Simulation summary

| Compound | Space group | System | Functional | Remark | Result | expt. |
|---|---|---|---|---|---|---|
| orthorhombic Au₂BaSiTe₄ | #23 | temperature: 300 | HSE | - | phonon thermal conductivity in the direction of highest conductivity at 300 K from HSE06 Boltzmann transport calculations 0.65 W/(m·K); average isotopically pure lattice thermal conductivity at 300 K (BTE, HSE06) 0.46 W/(m·K); HSE06-BTE ratio of four-phonon to total scattering for heat-conducting modes at T = 300 K 20.7 %; mean free path above which phonons carry half of the heat at 300 K (Boltzmann transport, HSE06) 6.1 nm; κ_lat (a axis, 300 K, HSE06 BTE) 0.65 W/(m·K); κ_L along b at 300 K (BTE, HSE06) 0.22 W/(m·K) | - |
| zinc-blende GaN | F-43m | temperature: 300, grain: 2 | HSE | - | phonon thermal conductivity in the direction of highest conductivity at 300 K from HSE06 Boltzmann transport calculations 226.42 W/(m·K); average isotopically pure lattice thermal conductivity at 300 K (BTE, HSE06) 326.67 W/(m·K); HSE06-BTE ratio of four-phonon to total scattering for heat-conducting modes at T = 300 K 5.6 %; mean free path above which phonons carry half of the heat at 300 K (Boltzmann transport, HSE06) 285.8 nm; κ_lat (a axis, 300 K, HSE06 BTE) 226.42 W/(m·K); κ_L along b at 300 K (BTE, HSE06) 226.42 W/(m·K) | GaN (P63mc): thermal conductivity 200 W/(m K) (single crystal, 1e+18 carriers per cm³, in the basal plane, 298 K, n-type, laser flash) |
| monoclinic O₅PaV | #15 | - | HSE | - | phonon thermal conductivity in the direction of highest conductivity at 300 K from HSE06 Boltzmann transport calculations 3.31 W/(m·K) | - |
| triclinic CuO₆V₂ | #2 | temperature: 300 | HSE | without scattering by spins | phonon thermal conductivity in the direction of highest conductivity at 300 K from HSE06 Boltzmann transport calculations 5.79 W/(m·K); average isotopically pure lattice thermal conductivity at 300 K (BTE, HSE06) 4.13 W/(m·K); κ_lat (a axis, 300 K, HSE06 BTE) 5.51 W/(m·K); κ_L along b at 300 K (BTE, HSE06) 3.98 W/(m·K); component of the lattice thermal conductivity tensor along c at 300 K (DFT-HSE06, BTE) 3.52 W/(m·K) | - |
| chalcopyrite BeCN2 | I-42d | temperature: 300, grain: 20 | HSE | - | phonon thermal conductivity in the direction of highest conductivity at 300 K from HSE06 Boltzmann transport calculations 525.64 W/(m·K); average isotopically pure lattice thermal conductivity at 300 K (BTE, HSE06) 514.23 W/(m·K); HSE06-BTE ratio of four-phonon to total scattering for heat-conducting modes at T = 300 K 1.4 %; mean free path above which phonons carry half of the heat at 300 K (Boltzmann transport, HSE06) 260.3 nm; κ_lat (a axis, 300 K, HSE06 BTE) 497.87 W/(m·K); κ_L along b at 300 K (BTE, HSE06) 497.87 W/(m·K) | - |
| ThZnSbN | P4/nmm | temperature: 300 | HSE | k-mesh untested | phonon thermal conductivity in the direction of highest conductivity at 300 K from HSE06 Boltzmann transport calculations 6.14 W/(m·K); average isotopically pure lattice thermal conductivity at 300 K (BTE, HSE06) 4.63 W/(m·K); κ_lat (a axis, 300 K, HSE06 BTE) 6.14 W/(m·K); κ_L along b at 300 K (BTE, HSE06) 6.14 W/(m·K); component of the lattice thermal conductivity tensor along c at 300 K (DFT-HSE06, BTE) 1.56 W/(m·K) | - |
| monoclinic B₃LaO₆ | #15 | temperature: 300 | HSE | - | phonon thermal conductivity in the direction of highest conductivity at 300 K from HSE06 Boltzmann transport calculations 9.13 W/(m·K); average isotopically pure lattice thermal conductivity at 300 K (BTE, HSE06) 4.98 W/(m·K); HSE06-BTE ratio of four-phonon to total scattering for heat-conducting modes at T = 300 K 14.3 %; mean free path above which phonons carry half of the heat at 300 K (Boltzmann transport, HSE06) 7.0 nm; κ_lat (a axis, 300 K, HSE06 BTE) 6.09 W/(m·K); κ_L along b at 300 K (BTE, HSE06) 2.78 W/(m·K) | - |
| tetragonal Ba₂O₅Ru | #107 | temperature: 300 | HSE | - | phonon thermal conductivity in the direction of highest conductivity at 300 K from HSE06 Boltzmann transport calculations 1.50 W/(m·K); average isotopically pure lattice thermal conductivity at 300 K (BTE, HSE06) 1.46 W/(m·K); HSE06-BTE ratio of four-phonon to total scattering for heat-conducting modes at T = 300 K 12.8 %; mean free path above which phonons carry half of the heat at 300 K (Boltzmann transport, HSE06) 10.4 nm; κ_lat (a axis, 300 K, HSE06 BTE) 1.50 W/(m·K); κ_L along b at 300 K (BTE, HSE06) 1.50 W/(m·K) | - |